At the DFT (r2SCAN) level, GeKSe3 (space group Cc, monoclinic) shows a total magnetic moment per formula unit of 0.00 μB. According to r2SCAN+rVV10, La2NaO6P (space group C2, monoclinic) has a total magnetic moment per formula unit of 0.00 μB. According to PW91, TaCrN2 (space group Pmm2) has a total magnetic moment per formula unit of 0.20 μB. At the DFT (r2SCAN) level, Ca7ZrIrZn (space group P4/nmm) shows a total magnetic moment per formula unit of 0.00 μB. According to r2SCAN+U, O5Ti2Zr (space group P2/c, monoclinic) has a total magnetic moment per formula unit of 0.00 μB. According to optB86b-vdW, Si3P2S7 (space group C2) has a total magnetic moment per formula unit of 0.00 μB. At the PBEsol+SOC level, Fe4NiPt (space group Cmmm, orthorhombic) (remark: another spin order may be lower) shows a total magnetic moment per formula unit of 11.01 μB. At the DFT (r2SCAN) level, Sn2Sb2Te5 (space group P-3m1) shows a total magnetic moment per formula unit of 0.00 μB. At the DFT (r2SCAN) level, ErCoAl (space group Amm2) (remark: 4f moments left out; the magnetic order is undecided) shows a total magnetic moment per formula unit of 0.7 μB. At the DFT (r2SCAN) level, RbF3 (space group R-3m) shows a total magnetic moment per formula unit of 0.00 μB. At the DFT (r2SCAN) level, Li2MgPtSi (space group R3m, rhombohedral) shows a total magnetic moment per formula unit of 0.00 μB. According to v2-sregTM, Gd3KNa2S6 (space group C2/m, monoclinic) (remark: another spin order may be lower) has a total magnetic moment per formula unit of 21.0 μB. At the hybrid DFT (HSE06) level, NbO6TaTl2 (space group R3, rhombohedral) shows a total magnetic moment per formula unit of 0.00 μB. According to DFT (PBE), CeSc3(BO3)4 (space group R32) has a total magnetic moment per formula unit of 1.0 μB. According to DFT (r2SCAN), LiAg3Ru2O6 (space group C2/m) (remark: other calculations of this phase find no net moment) has a total magnetic moment per formula unit of 4.00 μB. According to r2SCAN0, GdPdBi (space group F-43m) (remark: in its own antiferromagnetic order) has a total magnetic moment per formula unit of 0.00 μB. According to DFT (r2SCAN), MnPtRhZn (space group P4mm, tetragonal) (remark: the magnetic order is undecided) has a total magnetic moment per formula unit of 0.00 μB. At the r2SCAN+rVV10 level, In2MgTe4 (space group Pmn21, orthorhombic) shows a total magnetic moment per formula unit of 0.00 μB. According to DFT (r2SCAN), orthorhombic perovskite O3RuSr has a total magnetic moment per formula unit of 2.0 μB. At the DFT (r2SCAN) level, GeLi2O6Te (space group R3, rhombohedral) shows a total magnetic moment per formula unit of 0.00 μB. According to DFT (PBE), Cl6Cs2Re (space group Fm-3m, cubic) has a total magnetic moment per formula unit of 0.00 μB. At the r2SCAN+rVV10 level, AlIrNbTe5 (space group P1, triclinic) shows a total magnetic moment per formula unit of 0.00 μB. At the DFT (r2SCAN) level, GaMn2V (space group Fm-3m, cubic) shows a total magnetic moment per formula unit of 4.4 μB. At the r2SCAN+U level, RbMoO2 (space group R-3m) shows a total magnetic moment per formula unit of 0.00 μB. At the r2SCAN+rVV10 level, CsSnF3 (space group P213) shows a total magnetic moment per formula unit of 0.00 μB. According to DFT (r2SCAN), Al2Cu6HfSi2Zn2 (space group Immm, orthorhombic) has a total magnetic moment per formula unit of 0.00 μB. According to DFT (r2SCAN), Zr5Si2P2 (space group Cmce) has a total magnetic moment per formula unit of 0.00 μB. At the DFT (r2SCAN) level, ClN47W24 (space group P1, triclinic) shows a total magnetic moment per formula unit of 0.00 μB. According to DFT (r2SCAN), CuB2O4 (space group I-42d) has a total magnetic moment per formula unit of 0.67 μB. At the DFT (r2SCAN) level, NZr4 (space group P-3m1, trigonal) shows a total magnetic moment per formula unit of 0.00 μB. According to r2SCAN+U, FeHO4Sn (space group Pmc21, orthorhombic) has a total magnetic moment per formula unit of 0.00 μB. According to DFT (r2SCAN), Be35CuSe36 (space group Cm, monoclinic) has a total magnetic moment per formula unit of 0.00 μB.